Calculated properties

r²SCAN+rVV10 shifted to the HSE06 gap run on WNaCsS4 (No. 11) finished: photon energy hν at the 1 per micron onset of direct absorption = 2.95 eV, computed optical absorption onset relative to E_g = 0.29 eV, photon energy hν at the 10 per micron onset of direct absorption = 3.08 eV, α_dir(589 nm) = 0.00 per μm, ideal solar cell efficiency for a 0.5 μm thick absorber with direct absorption only = 4.8 %
r²SCAN shifted to the HSE06 gap run on Y2(SO4)3 (Pbcn) finished: photon energy hν at the 1 per micron onset of direct absorption = 7.83 eV, computed optical absorption onset relative to E_g = 0.10 eV, photon energy hν at the 10 per micron onset of direct absorption = 7.94 eV, α_dir(589 nm) = 0.00 per μm, ideal solar cell efficiency for a 0.5 μm thick absorber with direct absorption only = 0.0 %
r²SCAN shifted to the HSE06 gap run on SnLiF5 (No. 15) finished: photon energy hν at the 1 per micron onset of direct absorption = 7.65 eV, computed optical absorption onset relative to E_g = 0.39 eV, photon energy hν at the 10 per micron onset of direct absorption = 8.06 eV, α_dir(589 nm) = 0.00 per μm, ideal solar cell efficiency for a 0.5 μm thick absorber with direct absorption only = 0.0 %
r²SCAN+rVV10 shifted to the HSE06 gap run on C9H18N2O3S (P21) finished: photon energy hν at the 1 per micron onset of direct absorption = 6.31 eV, computed optical absorption onset relative to E_g = 0.05 eV, photon energy hν at the 10 per micron onset of direct absorption = 6.37 eV, α_dir(589 nm) = 0.00 per μm, ideal solar cell efficiency for a 0.5 μm thick absorber with direct absorption only = 0.0 %
r²SCAN shifted to the HSE06 gap run on barium zinc oxide (No. 33) finished: photon energy hν at the 1 per micron onset of direct absorption = 3.90 eV, computed optical absorption onset relative to E_g = 0.13 eV, photon energy hν at the 10 per micron onset of direct absorption = 4.88 eV, α_dir(589 nm) = 0.00 per μm, ideal solar cell efficiency for a 0.5 μm thick absorber with direct absorption only = 0.1 %
r²SCAN+rVV10 shifted to the HSE06 gap run on C8H22Br2Si3 (No. 15) finished: photon energy hν at the 1 per micron onset of direct absorption = 4.98 eV, computed optical absorption onset relative to E_g = 0.07 eV, photon energy hν at the 10 per micron onset of direct absorption = 5.14 eV, α_dir(589 nm) = 0.00 per μm, ideal solar cell efficiency for a 0.5 μm thick absorber with direct absorption only = 0.0 %
r²SCAN+U shifted to the HSE06 gap run on MnSeO3 (Pnma) finished: photon energy hν at the 1 per micron onset of direct absorption = 4.89 eV, computed optical absorption onset relative to E_g = 0.18 eV, photon energy hν at the 10 per micron onset of direct absorption = 5.17 eV, α_dir(589 nm) = 0.00 per μm, ideal solar cell efficiency for a 0.5 μm thick absorber with direct absorption only = 0.0 %
r²SCAN shifted to the HSE06 gap run on CaBeCl4 (I41/amd) finished: photon energy hν at the 1 per micron onset of direct absorption = 7.49 eV, computed optical absorption onset relative to E_g = 0.02 eV, photon energy hν at the 10 per micron onset of direct absorption = 7.55 eV, α_dir(589 nm) = 0.00 per μm, ideal solar cell efficiency for a 0.5 μm thick absorber with direct absorption only = 0.0 %
r²SCAN shifted to the HSE06 gap run on PmScNpO6 (P-31c) (remark: 4f levels left out) finished: photon energy hν at the 1 per micron onset of direct absorption = 3.97 eV, computed optical absorption onset relative to E_g = 0.08 eV, photon energy hν at the 10 per micron onset of direct absorption = 4.90 eV, α_dir(589 nm) = 0.00 per μm, ideal solar cell efficiency for a 0.5 μm thick absorber with direct absorption only = 0.0 %
r²SCAN+U+rVV10 shifted to the HSE06 gap run on CoHoTlCl6 (No. 149) (remark: 4f levels left out) finished: photon energy hν at the 1 per micron onset of direct absorption = 4.60 eV, computed optical absorption onset relative to E_g = 0.76 eV, photon energy hν at the 10 per micron onset of direct absorption = 5.70 eV, α_dir(589 nm) = 0.00 per μm, ideal solar cell efficiency for a 0.5 μm thick absorber with direct absorption only = 0.0 %
r²SCAN+rVV10 shifted to the HSE06 gap run on Cs4HSeCl (No. 107) finished: photon energy hν at the 1 per micron onset of direct absorption = 3.05 eV, computed optical absorption onset relative to E_g = 0.16 eV, photon energy hν at the 10 per micron onset of direct absorption = 3.92 eV, α_dir(589 nm) = 0.00 per μm, ideal solar cell efficiency for a 0.5 μm thick absorber with direct absorption only = 3.7 %
r²SCAN shifted to the HSE06 gap run on SnYF7 (No. 4) finished: photon energy hν at the 1 per micron onset of direct absorption = 7.77 eV, computed optical absorption onset relative to E_g = 0.27 eV, photon energy hν at the 10 per micron onset of direct absorption = 8.69 eV, α_dir(589 nm) = 0.00 per μm, ideal solar cell efficiency for a 0.5 μm thick absorber with direct absorption only = 0.0 %